We ran DFT (r2SCAN) on Zr3CoNiIrAl3 (P-6) and found that its average volume per atom is 16.3 Å³/atom.